compound  symmetry  method  remark  DMFT band gap in the paramagnetic phase [eV]
trirutile Fe2LiF6  P4_2nm  PBEsol+DMFT at 600 K, paramagnetic  probably too wide  5.5